monoclinic C8H24Br2N4 (P21/c) by r2SCAN+SOC → SOC-induced valence-band spin splitting 0.00 meV, valence-band spin-splitting coefficient α 0.00 eV Å, conduction-band spin splitting Δc 0.00 meV, conduction-band spin-splitting constant α 0.00 eV Å